Task: estimate the r2SCAN result for a Cu dopant on an Au site in AuRu$_{2}$Y$_{3}$ (space group P4/mmm) (on 1 of 4 sublattice sites).
Answer: electronic DOS in a window of about ±0.4 eV centered on the Fermi energy 0.489 states/eV per atom

Task: estimate the r2SCAN result for Ga$_{2}$Ti$_{6}$BC (space group C2/m).
Answer: electronic DOS in a window of about ±0.4 eV centered on the Fermi energy 0.635 states/eV per atom, maximum phonon frequency at Γ (simulation cell) 631.9 1/cm and Ti$_{3}$GaC–Ti$_{3}$GaB mixing energy (Cmcm endmembers as reference) 1.493 meV per atom

Task: estimate the N12 result for ZrTa3C4 (space group Pmmm).
Answer: electronic DOS in a window of about ±0.4 eV centered on the Fermi energy 0.319 states/eV per atom

Task: estimate the HSE03 result for Co substituting for Ga in Ti2GaN (space group P63/mmc) (1 in 8).
Answer: electronic DOS in a window of about ±0.4 eV centered on the Fermi energy 0.332 states/eV per atom

Task: estimate the r2SCAN+D3(BJ)-ATM result for a P dopant on an O site (site 1 of 11) in Magnéli phase Ti$_{6}$O$_{11}$ (on 1 of 22 sublattice sites).
Answer: electronic DOS in a window of about ±0.4 eV centered on the Fermi energy 0.385 states/eV per atom, spin polarisation of the electronic states near the Fermi level 39.67 %, total spin magnetic moment of the cell 2.937 μ_B and highest spin magnetic moment among all atomic sites 0.473 μ_B

Task: estimate the HSE06 result for BaLaTe2 (space group R-3m) (remark: doubtful).
Answer: electronic DOS in a window of about ±0.4 eV centered on the Fermi energy 0.386 states/eV per atom

Task: estimate the HSE06 result for NbTaN$_{2}$ (space group P$\bar{6}$2m).
Answer: electronic DOS in a window of about ±0.4 eV centered on the Fermi energy 0.031 states/eV per atom

Q: What does r2SCAN give for a neutral H interstitial in Zr2TiN (space group Immm) (36-atom cell)?
A: The electronic DOS in a window of about ±0.4 eV centered on the Fermi energy is 0.660 states/eV per atom.

Q: What does optB88-vdW give for ScLa$_{5}$As$_{6}$ (space group C2/m)?
A: The electronic DOS in a window of about ±0.4 eV centered on the Fermi energy is 0.162 states/eV per atom.

Q: What does r2SCAN give for In substituting for Fe in Co2FeAl (space group Fm-3m) (1 in 8)?
A: The electronic DOS in a window of about ±0.4 eV centered on the Fermi energy is 0.490 states/eV per atom, the spin polarisation of the electronic states near the Fermi level is -17.32 %, the total spin magnetic moment of the cell is 35.55 μ_B and the highest spin magnetic moment among all atomic sites is 2.970 μ_B.

Q: What does HSE06 give for a Cl dopant on a S site (3-fold site) in Chevrel-phase Mo$_{6}$KS$_{8}$ (on 1 of 16 sublattice sites)?
A: The electronic DOS in a window of about ±0.4 eV centered on the Fermi energy is 0.367 states/eV per atom.

Q: What does AM05 give for Si3C2Ge (space group C222)?
A: The electronic DOS in a window of about ±0.4 eV centered on the Fermi energy is 0.114 states/eV per atom.

Task: estimate the optB88-vdW result for Ni$_{9}$HfSi$_{2}$ (space group P4/mmm).
Answer: electronic DOS in a window of about ±0.4 eV centered on the Fermi energy 0.564 states/eV per atom

Task: estimate the PBEsol result for a Lu dopant on an Y site (16-fold site) in Al$_{7}$Zn$_{2}$Y$_{3}$ (space group C2/m) (on 1 of 9 sublattice sites).
Answer: electronic DOS in a window of about ±0.4 eV centered on the Fermi energy 0.359 states/eV per atom

Task: estimate the r2SCAN+SOC result for Fe$_{2}$As (space group P4/nmm).
Answer: electronic DOS in a window of about ±0.4 eV centered on the Fermi energy 0.581 states/eV per atom, highest spin magnetic moment among all atomic sites 2.923 μ_B and highest atom-resolved orbital moment m$_{L}$ in absolute value 0.059 μ_B
In the lab, it shows an ordered moment of 1.28 μB (for Fe, 290 K, Fe I site).

Q: What does mBEEF give for Pb substituting for Si in CsCl-type RuSi (space group Pm-3m) (1 in 16)?
A: The electronic DOS in a window of about ±0.4 eV centered on the Fermi energy is 0.160 states/eV per atom.

Task: estimate the HSE06 result for W6CoRh5 (space group P1).
Answer: electronic DOS in a window of about ±0.4 eV centered on the Fermi energy 0.612 states/eV per atom

Task: estimate the r2SCAN result for TaNbW2Co6Ni6 (space group Imm2).
Answer: electronic DOS in a window of about ±0.4 eV centered on the Fermi energy 0.680 states/eV per atom and TaWCo$_{3}$Ni$_{3}$–NbWCo$_{3}$Ni$_{3}$ mixing energy (Amm2 endmembers as reference) -0.026 meV per atom

Q: What does LDA give for Ru$_{3}$WO$_{8}$ (space group C2/m) (pressure: 5 GPa)?
A: The electronic DOS in a window of about ±0.4 eV centered on the Fermi energy is 0.531 states/eV per atom.

Task: estimate the r2SCAN result for a Cd dopant on an Al site in C11b AlCr$_{2}$ (on 1 of 9 sublattice sites).
Answer: electronic DOS in a window of about ±0.4 eV centered on the Fermi energy 0.720 states/eV per atom

Q: What does PBEsol give for a Ge dopant on an As site in PtLaAs (space group P6$_{3}$/mmc) (on 1 of 12 sublattice sites)?
A: The electronic DOS in a window of about ±0.4 eV centered on the Fermi energy is 0.313 states/eV per atom.

Q: What does rMS-RPBEl give for a Bi dopant on a Si site (14-fold site) in NbTi$_{2}$Si$_{6}$ (space group C222) (on 1 of 24 sublattice sites)?
A: The electronic DOS in a window of about ±0.4 eV centered on the Fermi energy is 0.309 states/eV per atom.

Q: What does BEEF-vdW give for V$_{4}$Co$_{3}$MgO$_{12}$ (space group Im$\bar{3}$) (remark: doubtful)?
A: The electronic DOS in a window of about ±0.4 eV centered on the Fermi energy is 0.808 states/eV per atom and the spin polarisation of the electronic states near the Fermi level is -22.52 %.

Q: What does LDA give for Sn$_{2}$In$_{7}$ (space group P$\bar{3}$1m)?
A: The electronic DOS in a window of about ±0.4 eV centered on the Fermi energy is 0.431 states/eV per atom.

Q: What does r2SCAN+rVV10 give for Ga$_{2}$MnSbO$_{8}$ (space group Cmmm) (pressure: 5 GPa)?
A: The electronic DOS in a window of about ±0.4 eV centered on the Fermi energy is 0.244 states/eV per atom, the spin polarisation of the electronic states near the Fermi level is 74.52 % and the highest spin magnetic moment among all atomic sites is 2.373 μ_B.

Q: What does LDA give for a neutral vacant Mg site (next to 4 Ag and 10 Mg) in GaAg$_{2}$Mg$_{6}$ (space group P$\bar{3}$m1) (36-atom host supercell)?
A: The electronic DOS in a window of about ±0.4 eV centered on the Fermi energy is 0.308 states/eV per atom.

Q: What does vdW-DF give for Ni$_{4}$Pt$_{3}$Co$_{2}$Mn$_{3}$ (space group P4mm)?
A: The electronic DOS in a window of about ±0.4 eV centered on the Fermi energy is 1.221 states/eV per atom, the spin polarisation of the electronic states near the Fermi level is -10.23 % and the highest spin magnetic moment among all atomic sites is 3.448 μ_B.

Task: estimate the SOGGA result for Rh5PtAu2Zn4 (space group I4/mmm).
Answer: electronic DOS in a window of about ±0.4 eV centered on the Fermi energy 0.950 states/eV per atom and Pt$_{3}$AuZn$_{2}$–Rh$_{3}$AuZn$_{2}$ mixing energy (P4/mmm endmembers as reference) -4.548 meV per atom

Q: What does PBEsol give for hexagonal Laves phase VBe$_{2}$?
A: The electronic DOS in a window of about ±0.4 eV centered on the Fermi energy is 0.800 states/eV per atom.

Q: What does r2SCAN+SOC give for In$_{2}$Au (space group Fm$\bar{3}$m)?
A: The electronic DOS in a window of about ±0.4 eV centered on the Fermi energy is 0.301 states/eV per atom.

Q: What does HSEsol give for Pb substituting for Al in Y3AlN (space group Pm-3m) (1 in 7)?
A: The electronic DOS in a window of about ±0.4 eV centered on the Fermi energy is 0.350 states/eV per atom.

Task: estimate the r2SCAN result for a Cu dopant on a Co site (next to 4 Al, 4 Co and 4 Ta) in Al$_{3}$Co$_{3}$Ta$_{2}$ (space group P$\bar{4}$m2) (on 1 of 12 sublattice sites).
Answer: electronic DOS in a window of about ±0.4 eV centered on the Fermi energy 0.636 states/eV per atom, spin polarisation of the electronic states near the Fermi level -23.08 % and highest spin magnetic moment among all atomic sites 1.604 μ_B